DFT results

When orthorhombic MoNb₂O₆ (space group #60) is calculated with r2SCAN, the unit cell volume is 410.4 Å³ and the number of formula units Z is 4.
We ran r2SCAN on orthorhombic barium zirconium selenide (BaZrSe₃) (space group #65) and found that its unit cell volume is 582.1 Å³, its number of atoms in the cell is 20 and its volume per atom is 29.10 Å³.
We ran r2SCAN on CuScTe2 (space group C2/m) and found that its unit cell volume (16 atoms) is 408.8 Å³ and its volume per atom is 25.55 Å³.
When tetragonal ZnHgO₂ (space group #141) is calculated with SevenNet-l3i5 (machine-learned potential), the unit cell volume (16 atoms) is 203.5 Å³.
When orthorhombic PtY₂Si (space group #38) is calculated with PET-OMAD-S (machine-learned potential), the unit cell volume is 173.7 Å³ and the number of formula units Z is 2.
We ran r2SCAN+rVV10 on monoclinic Hf₂TaS₄Te₂ (space group #8) and found that its unit cell volume (18 atoms) is 435.9 Å³.
When tetragonal Au₂ScBa (space group #123) is calculated with HSE06, the unit cell volume (4 atoms) is 98.62 Å³.
When monoclinic GeSi₅N₈ (space group #6) is calculated with PBE, the unit cell volume (14 atoms) is 153.4 Å³ and the volume per atom is 10.96 Å³.
When hexagonal GaInO₃ is calculated with PBEsol, the unit cell volume (10 atoms) is 115.2 Å³.
When rhombohedral Ti₂HfC₂ (space group #166) is calculated with SevenNet-l3i5 (machine-learned potential), the unit cell volume (hexagonal axes, Z = 3) is 200.5 Å³.
We ran r2SCAN on Cu4FeIn3Te8 (space group P-4) and found that its unit cell volume is 469.1 Å³, its number of formula units Z is 1 and its volume per atom is 29.32 Å³.
When TaW5 (space group P-1) is calculated with SevenNet-0 (machine-learned potential), the unit cell volume (Z = 1) is 98.56 Å³.
We ran LDA on SnS3 (space group P4/nmm) and found that its unit cell volume is 157.3 Å³, its number of formula units Z is 2 and its volume per atom is 19.66 Å³.
When ZrTi3N4 (space group Pmmm) is calculated with r2SCAN+SOC, the unit cell volume is 81.63 Å³, the number of formula units Z is 1 and the volume per atom is 10.20 Å³.
We ran r2SCAN on trigonal Ga₂PtBa₄ (space group #164) and found that its unit cell volume is 591.9 Å³, its number of formula units Z is 2 and its volume per atom is 42.28 Å³.
When W5S7Se3 (space group Cm) is calculated with rVV10, the unit cell volume is 583.6 Å³ and the number of formula units Z is 2.
We ran PBEsol on tetragonal Zn₄SiGeSe₈ (space group #82) and found that its unit cell volume is 636.7 Å³, its number of formula units Z is 2 and its volume per atom is 22.74 Å³.
We ran PET-OMat-S (machine-learned potential) on monoclinic Ag₆Pd₃Mn₂ (space group #12) and found that its unit cell volume (Z = 2) is 363.2 Å³.
We ran HISS on orthorhombic GaCu₂AgTe₄ (space group #38) and found that its unit cell volume is 438.6 Å³ and its number of atoms in the cell is 16.
When hexagonal BeLiAs (space group #186) is calculated with PET-MAD-S 1.6 (machine-learned potential), the unit cell volume is 80.27 Å³ and the number of atoms in the cell is 6.
We ran r2SCAN on CoSn4 (space group Ccce) and found that its unit cell volume (20 atoms) is 445.0 Å³ and its volume per atom is 22.25 Å³.
We ran mBEEF on Rb2Na2HgAs2 (space group R-3m) and found that its unit cell volume (hexagonal axes) is 755.0 Å³ and its number of atoms in the cell is 21.
When tetragonal Co₂AgTa (space group #123) is calculated with PET-OMat-S (machine-learned potential), the unit cell volume is 56.54 Å³, the number of formula units Z is 1 and the volume per atom is 14.14 Å³.
We ran PBEsol on orthorhombic PdNb₈ (space group #69) and found that its unit cell volume is 618.1 Å³, its number of atoms in the cell is 36 and its volume per atom is 17.17 Å³.